Calculated properties

Crystal, Space group, Method, Remark, Result
Mn₂La₃N₆, I4/mmm, r2SCAN, -, net moment 0.00 μB/formula unit
CuAc₂CsS₄, Cmcm, r2SCAN, -, net moment 0.00 μB/formula unit
Mn₃Na₅Sb₂O₁₀, P1, r2SCAN+U, the magnetic order is undecided, net magnetic moment 5.0 μB/formula unit
LiRbSe, P4/nmm, r2SCAN+rVV10, -, total magnetic moment 0.00 μB/formula unit
AlCoRuTa, Pmmm, r2SCAN, another spin order may be lower, magnetic moment per formula unit 1.00 μB
Ga2SeS, P63mc, r2SCAN+rVV10, -, total magnetic moment per formula unit 0.00 μB
VBa₂S₄, P2₁/m, r2SCAN+rVV10, the magnetic order is undecided, magnetic moment per formula unit 1.00 μB
A15 GaV₃, -, optB86b-vdW, -, magnetic moment per formula unit 0.00 μB